Computed values

r²SCAN predicts that Fe3Co5B2 [#127] has a largest atomic magnetic moment of 3.19 μB, a magnetisation μ0M of 1.77 T, an abs(P(EF)) of 34 % and a FM stabilisation energy against the most favourable competing order of 148 meV per magnetic atom.